We ran optB88-vdW on Re<sub>2</sub>WTiTe<sub>8</sub> (rhenium tungsten titanium telluride) (space group Pm) and found that its cell volume (Z = 1) is 323.7 Å³ and its volume per atom is 26.98 Å³.

We ran HSEsol on Cu<sub>2</sub>InBSe<sub>4</sub> (space group I-4) and found that its cell volume is 321.6 Å³ and its number of atoms in the cell is 16.

We ran MACE-MPA-0 (machine-learned potential) on Bi<sub>2</sub>O<sub>2</sub>Se (bismuth oxyselenide) (space group I4/mmm) and found that its cell volume (10 atoms) is 190.6 Å³.

We ran r2SCAN on LaMg<sub>2</sub>Rh<sub>2</sub> intermetallic (space group P4/mbm) and found that its cell volume is 187.1 Å³ and its number of atoms in the cell is 10.

When Ba<sub>2</sub>CaSiO<sub>5</sub> (space group P-42m) is calculated with PBEsol, the cell volume (9 atoms) is 147.5 Å³.

When Li2SnTe3 (space group Imm2) is calculated with MS2, the cell volume (12 atoms) is 386.5 Å³.

We ran PBEsol on CuInSn intermetallic (space group F-43m) and found that its cell volume (Z = 4) is 251.8 Å³.

We ran r2SCAN on MgGa2Ge2O8 (space group P21/c) and found that its cell volume is 331.0 Å³, its number of formula units Z is 2 and its volume per atom is 12.73 Å³.